First-principles data

Crystal & Space group & Case & Method & Result \\
\hline
orthorhombic C$_{3}$H$_{9}$Cl$_{3}$GaSb & Pnma, #62 & - & r2SCAN+rVV10 & C–H nearest-neighbor distance 1.09 Å; Sb–C nearest-neighbor distance 2.12 Å; Ga–Cl nearest-neighbor distance 2.18 Å \\
rhombohedral Co$_{3}$Ga$_{4}$ & R$\bar{3}$m, #166 & - & r²SCAN & largest on-site spin moment (sphere-integrated) 0.70 μ_B \\
cubic Mg$_{17}$In$_{12}$ & I$\bar{4}$3m, #217 & - & r²SCAN & reflectivity (450 nm) 86 %; reflectivity (550 nm) 85 %; reflectivity (633 nm) 84 %; reflectivity (650 nm) 84 % \\
orthorhombic Sr$_{2}$ZnS$_{3}$ & Pnma, #62 & $\mathrm{S_{Zn}}$ & HSE & charge-state transition level (2+/0) referenced to the VBM 0.73 eV; charge-state transition level (2+/0) under the CBM 2.65 eV; charge-state transition level (0/2-) referenced to the VBM 1.58 eV; charge-state transition level (0/2-) under the CBM 1.80 eV \\
orthorhombic InGa$_{2}$Ge$_{3}$ & Amm2, #38 & - & r²SCAN & mean atomic volume 22 Å³/atom \\
cubic Mo$_{3}$Pd$_{2}$N & P4$_{1}$32, #213 & Mo–Pd exchange defect, charge: 0 & r²SCAN & antisite pair formation energy (nearby sites) 2.09 eV \\
cubic Nb$_{6}$NiCu & Pm$\bar{3}$, #200 & - & r²SCAN & D(E) averaged from about 0.2 eV below to about 0.2 eV above E$_{F}$ 1.273 states/eV per atom; isotropic shear modulus μ (Hill approximation) 79.36 GPa; VRH-averaged elastic modulus E 208.1 GPa; elastic stiffness coefficient c$_{11}$ 344.2 GPa; elastic stiffness coefficient c$_{12}$ 103.8 GPa; elastic stiffness coefficient c$_{44}$ 59.74 GPa \\
trigonal AlB$_{2}$P$_{2}$Sb & P3m1, #156 & - & HSEsol & computed minimum vertical band gap 1.322 eV \\